{"compound": "CSi", "space_group": "P6̄m2", "method": "DFT-PBE", "unit-cell volume (Z = 1) [Å³]": 18.22}
{"compound": "calcium aluminum hafnium oxide CaAl₂HfO₆", "space_group": "I4̄2m", "method": "DFT-PBEsol", "conventional cell volume [Å³]": 193.9, "number of formula units Z": 2}
{"compound": "MnCo₄Al₃ intermetallic", "space_group": "Pmmm", "method": "DFT-r2SCAN", "volume of the conventional unit cell (Z = 1) [Å³]": 92.00}
{"compound": "copper zinc tungsten arsenide CuZn₂WAs₄", "space_group": "I4̄2m", "method": "rev-vdW-DF2", "unit cell volume [Å³]": 366.7, "number of atoms in the cell": 16, "volume per atom [Å³]": 22.92}
{"compound": "nickel gallium bismuth arsenide Ni₇GaBi₂As₂", "space_group": "I4/mmm", "method": "DFT-r2SCAN", "unit cell volume [Å³]": 378.0, "number of atoms in the cell": 24}
{"compound": "PoTl", "space_group": "Fm3̄m", "method": "r2SCAN+rVV10", "unit cell volume [Å³]": 272.0, "number of formula units Z": 4}
{"compound": "AlCNSi", "space_group": "P3m1", "method": "DFT-r2SCAN", "unit cell volume (Z = 1) [Å³]": 41.56, "volume per atom [Å³]": 10.39}
{"compound": "barium yttrium silicide BaYSi₄", "space_group": "P6/mmm", "method": "DFT-PBE", "conventional cell volume (Z = 1) [Å³]": 132.4, "volume per atom [Å³]": 22.06}
{"compound": "MgTi₃Co₄ intermetallic", "space_group": "R3̄m", "method": "EAM (force field)", "unit cell volume (hexagonal axes, 24 atoms) [Å³]": 357.9}
{"compound": "Al8As3Sb5", "space_group": "R3m", "method": "DFT-PBEsol", "unit cell volume (hexagonal axes) [Å³]": 1290, "number of atoms in the cell": 48}
{"compound": "Ba₂CdF₂Te₂", "space_group": "P4̄m2", "method": "r2SCAN+rVV10", "unit cell volume (7 atoms) [Å³]": 195.7, "volume per atom [Å³]": 27.95}
{"compound": "body-centered cubic Nb", "method": "LAK", "unit cell volume (2 atoms) [Å³]": 38.68, "volume per atom [Å³]": 19.34}
{"compound": "ZnO", "space_group": "I4/m", "method": "DFT-PBEsol", "unit cell volume (16 atoms) [Å³]": 225.5}
{"compound": "Th2GeWN6", "space_group": "R3", "method": "DFT-r2SCAN", "unit cell volume (hexagonal axes, Z = 3) [Å³]": 367.5}
{"compound": "AlB₄InN₆", "space_group": "P3m1", "method": "PET-OMat-S (machine-learned potential)", "unit cell volume [Å³]": 97.92, "number of formula units Z": 1}
{"compound": "villiaumite (FNa)", "method": "DFT-PBEsol", "volume of the unit cell [Å³]": 99.19, "number of formula units Z": 4}